Computed values

Q: What does PW91 give for B2 MnZn (Pm3̄m)?
A: The total magnetization per formula unit is 0.00 μ_B.

Q: What does r²SCAN give for intermetallic Hf₈Fe₁₁Co₄Zn (C2/m)?
A: The total magnetization per formula unit is 24.92 μ_B.

Task: estimate the r²SCAN result for Tc5RuSb (P21/m).
Answer: total magnetization per formula unit 0.00 μ_B

Task: estimate the HSE result for intermetallic Co₂Pd₅AuNi₆ (C2) (remark: another spin order may be lower).
Answer: total magnetization per formula unit 10.97 μ_B

Q: What does r²SCAN+rVV10 give for LaInTe2 (R-3m)?
A: The total magnetization per formula unit is 0.00 μ_B.

Q: What does r²SCAN give for TaFePt2 (I4/mmm)?
A: The total magnetization per formula unit is 2.62 μ_B.

Task: estimate the r²SCAN+rVV10 result for AlNaP₂S₆ (Fdd2).
Answer: total magnetization per formula unit 0.00 μ_B

Task: estimate the PBEsol+SOC result for intermetallic CoNi₃Cu₂ (P2/m) (remark: another spin order may be lower).
Answer: total magnetization per formula unit 3.0 μ_B